Computed values

r2SCAN gives the (100) surface of Zn2TaN3 (No. 36) (remark: on (100), C next to Zn, H to N and Ta) a r²SCAN barrier height Eb for dissociative chemisorption of gaseous CH4 of 1.11 eV, a kinetic barrier to dissociation of surface-bound CH4 with the r2SCAN meta-GGA of 1.26 eV and a transition-state (TS) energy for CH4 splitting at the r2SCAN level of 1.11 eV.